DFT (PBEsol) run on AgIn₆Sn [P4/mmm] finished: lowest zone-center optical phonon frequency (negative if imaginary) = 11.15 cm⁻¹
EAM (force field) run on Ta₃Ni₂ [I4/mmm] finished: lowest zone-center optical phonon frequency (negative if imaginary) = 84.12 cm⁻¹
DFT (PBEsol) run on SnVAsO₆ [P312] (remark: not the ground state) finished: lowest zone-center optical phonon frequency (negative if imaginary) = 166.1 cm⁻¹
DFT (r2SCAN) run on HfZr₂Pt₃Sn₃ [Amm2], on the lattice of HfZr2Pt3Zn3 finished: lowest zone-center optical phonon frequency (negative if imaginary) = -71.43 cm⁻¹
PET-OMat-S (machine-learned potential) run on Hf₂Pd₃Ag [P4mm], +0.5% uniaxial strain along [001] finished: lowest zone-center optical phonon frequency (negative if imaginary) = 72.87 cm⁻¹
rVV10 run on VS₂ [R3̄m] finished: lowest zone-center optical phonon frequency (negative if imaginary) = 183.0 cm⁻¹
SevenNet-0 (machine-learned potential) run on Hf₂Zr₂CN₃ [P4/mmm] finished: lowest zone-center optical phonon frequency (negative if imaginary) = 101.5 cm⁻¹
DFT (PBEsol) run on Pb2SnZnTe4 [Pm] finished: lowest zone-center optical phonon frequency (negative if imaginary) = 19.94 cm⁻¹
DFT (r2SCAN) run on CsGeF₃ [R3c] finished: lowest zone-center optical phonon frequency (negative if imaginary) = 49.42 cm⁻¹, orientationally averaged electronic relative permittivity εr,∞ = 2.367, mean long-wavelength refractive index = 1.539, refractive index difference ne − no = 0.004
DFT (r2SCAN) run on K₂ZnPbO₄ [P2/m], on the lattice of K2CdPbO4 finished: lowest zone-center optical phonon frequency (negative if imaginary) = 38.15 cm⁻¹
DFT (PBEsol) run on zinc blende MgSe, -0.75% biaxial strain in the (110) plane finished: lowest zone-center optical phonon frequency (negative if imaginary) = 273.1 cm⁻¹, lattice thermal conductivity (κxx + κyy + κzz)/3 at 300 K = 17.85 W/m-K, isotopically pure lattice thermal conductivity κ_pure at 300 K, averaged over x, y and z = 19.07 W/m-K
HSEsol run on Rb₂AuCl [Fm3̄m] finished: lowest zone-center optical phonon frequency (negative if imaginary) = 63.80 cm⁻¹
DFT-LDA run on Cs₂YbCl₄ [I4/mmm], +1.5% biaxial strain in the (001) plane finished: lowest zone-center optical phonon frequency (negative if imaginary) = 36.49 cm⁻¹
SevenNet-0+D3(BJ) (machine-learned potential) run on RbK4AgSb2 [R-3m] finished: lowest zone-center optical phonon frequency (negative if imaginary) = 38.71 cm⁻¹
DFT (r2SCAN) run on AlB₄N₅ [Imm2], -1% biaxial strain in the (001) plane finished: lowest zone-center optical phonon frequency (negative if imaginary) = 303.0 cm⁻¹, lattice thermal conductivity (κxx + κyy + κzz)/3 at 300 K = 211.1 W/m-K, isotopically pure lattice thermal conductivity κ_pure at 300 K, averaged over x, y and z = 243.0 W/m-K
EAM (force field) run on Ag2CuAl9 [P-3m1] finished: lowest zone-center optical phonon frequency (negative if imaginary) = 74.22 cm⁻¹
SevenNet-0 (machine-learned potential) run on LaAuCu₂ [R3m] finished: lowest zone-center optical phonon frequency (negative if imaginary) = 77.81 cm⁻¹
MACE-MPA-0 (machine-learned potential) run on Pt₂PdSi [Fmmm] finished: lowest zone-center optical phonon frequency (negative if imaginary) = -74.40 cm⁻¹
DFT (r2SCAN) run on ZnSbAs [P3m1], on the lattice of HgSbAs finished: lowest zone-center optical phonon frequency (negative if imaginary) = 27.30 cm⁻¹
rVV10 run on VClBr3 [Pmn21] finished: lowest zone-center optical phonon frequency (negative if imaginary) = 21.04 cm⁻¹
PET-OMAD-S (machine-learned potential) run on Ti₅NbRu₆ [Immm] finished: lowest zone-center optical phonon frequency (negative if imaginary) = 135.8 cm⁻¹
DFT (PBEsol) run on SnPbSi [P3m1] finished: lowest zone-center optical phonon frequency (negative if imaginary) = 23.13 cm⁻¹
DFT (PBEsol) run on LiSnCl₃ [Pm] finished: lowest zone-center optical phonon frequency (negative if imaginary) = 36.75 cm⁻¹, orientationally averaged electronic relative permittivity εr,∞ = 3.487, mean long-wavelength refractive index = 1.867
SevenNet-l3i5 (machine-learned potential) run on TaW₅ [Cmmm], -3.6% uniaxial strain along [001], other dimensions held finished: lowest zone-center optical phonon frequency (negative if imaginary) = 117.5 cm⁻¹
EAM (force field) run on Ag₉Cu [P4/mmm] finished: lowest zone-center optical phonon frequency (negative if imaginary) = 34.64 cm⁻¹
DFT (PBEsol) run on In₂AlSb₃ [Cm] finished: lowest zone-center optical phonon frequency (negative if imaginary) = 37.66 cm⁻¹
PET-OMAD-S (machine-learned potential) run on CaAgSb [F4̄3m] finished: lowest zone-center optical phonon frequency (negative if imaginary) = 121.0 cm⁻¹
DFT (PBEsol) run on Ba₂YAg₅S₆ [C2/m] finished: lowest zone-center optical phonon frequency (negative if imaginary) = 36.16 cm⁻¹, orientationally averaged electronic relative permittivity εr,∞ = 7.748, mean long-wavelength refractive index = 2.784
DFT (r2SCAN) run on LaRh₂Si₂P [I4/mmm] finished: lowest zone-center optical phonon frequency (negative if imaginary) = -63.83 cm⁻¹
DFT (r2SCAN) run on MgZnIn [F-43m] finished: lowest zone-center optical phonon frequency (negative if imaginary) = 145.3 cm⁻¹, λe-ph = 0.314, electronic mean free path at T = 300 K = 19.31 nm
hybrid DFT (HSE06) run on RbCdCl₃ [P6₃/mmc], -1.5% biaxial strain in the (10-10) plane finished: lowest zone-center optical phonon frequency (negative if imaginary) = -26.03 cm⁻¹
PET-OMAD-S (machine-learned potential) run on CsMgSb [P4/nmm] finished: lowest zone-center optical phonon frequency (negative if imaginary) = 52.82 cm⁻¹